Simulation summary

## rubidium polyphosphate (RbPO3) in Pna2_1
HSE06+D3 results
conventional cell volume (Z = 4): 345.6 Å³

## Li2NpPuF8 in I-4
r2SCAN+U results
conventional cell volume (24 atoms): 320.4 Å³

## RbYS2 in P6_3/mmc
PET-OMat-S (machine-learned potential) results
conventional cell volume: 221.1 Å³
number of formula units Z: 2

## La3Pt2Si4 in C2/m
r2SCAN meta-GGA results
conventional cell volume (Z = 2): 401.2 Å³
volume per atom: 22.29 Å³

## MgCoIrSn in F-43m
DFT (PBEsol) results
conventional cell volume: 236.6 Å³
number of formula units Z: 4

## Ga2O3 in P-3m1
DFT (PBE) results
conventional cell volume (5 atoms): 58.72 Å³

## Ca2CdMn2O7 in Cmcm
PBE+U results
conventional cell volume (48 atoms): 557.3 Å³

## Th3PaN in Pm-3m
r2SCAN meta-GGA results
conventional cell volume: 125.9 Å³
number of atoms in the cell: 5
volume per atom: 25.18 Å³

## Ge4SeSTe2 in P2/m
DFT (PBEsol) results
conventional cell volume: 183.1 Å³
number of formula units Z: 1
volume per atom: 22.88 Å³

## SmMn6Ge6 in P6/mmm
DFT (PBE) results
conventional cell volume (13 atoms): 192.0 Å³

## YAlGeO5 in Pbam
r2SCAN meta-GGA results
conventional cell volume (32 atoms): 338.2 Å³

## CrRuIr2 in P4/mmm
MACE-MPA-0 (machine-learned potential) results
conventional cell volume: 55.54 Å³
number of atoms in the cell: 4
volume per atom: 13.89 Å³

## Rb2TbSbTe4 in P2/m
r2SCAN+rVV10 results
conventional cell volume (8 atoms): 295.7 Å³
volume per atom: 36.96 Å³

## Ac4N2Se3 in C2/m
r2SCAN meta-GGA results
conventional cell volume (18 atoms): 534.9 Å³

## MoO2Cl2 in Cmc21
r2SCAN+rVV10 results
conventional cell volume (20 atoms): 407.6 Å³
volume per atom: 20.38 Å³

## lithium orthothiophosphate (Li3PS4) in P-43m
HSE06 hybrid DFT results
conventional cell volume (8 atoms): 215.9 Å³

## AgPbBi in C2/m
MACE-MPA-0 (machine-learned potential) results
conventional cell volume: 355.7 Å³
number of atoms in the cell: 12

## Ta3TiGe2Si6 in C2
DFT (PBE) results
conventional cell volume: 360.1 Å³
number of formula units Z: 2
volume per atom: 15.01 Å³

## CaCuO2Br in Cmmm
r2SCANh results
conventional cell volume (Z = 4): 354.6 Å³
volume per atom: 17.73 Å³

## emplectite CuBiS2
DFT (PBE) results
conventional cell volume (16 atoms): 360.6 Å³

## Cd4HgSeTe4 in I-4m2
Stillinger-Weber (force field) results
conventional cell volume: 652.1 Å³
number of formula units Z: 2

## K4LiInF8 in C2/m
PBE+D4 results
conventional cell volume (Z = 2): 478.6 Å³

## In2GeF4 in I4/mmm
r2SCAN+rVV10 results
conventional cell volume: 231.6 Å³
number of formula units Z: 2
volume per atom: 16.54 Å³

## LaNi3PdB in P6/mmm
r2SCAN meta-GGA results
conventional cell volume (12 atoms): 165.2 Å³